[r2SCAN+rVV10] film of NaF(100) on TiPtSn(100): interface separation energy = 0.363 J/m2, smallest cross-interface atomic separation = 2.39 Å, interface dipole = -1.04 eV
[r2SCAN+U+rVV10] Cd5Cl16Mn3 in No. 8: energy above hull (E_hull) = 10 meV per atom, crystal density = 3.70 g cm⁻³
[HSE06 hybrid DFT] SrCaBr2 in R-3m: E_form = -1.54 eV/atom
[r2SCAN meta-GGA] Ge3Y5 in No. 193: axial thermal expansivity (1/a)(da/dT) at 300 K = 8.6 ppm/°C, coefficient of linear thermal expansion (CLTE) parallel to b at 300 K = 8.6 ppm/°C, lattice thermal expansion coefficient (1/c)(dc/dT) at 300 K = 13.6 ppm/°C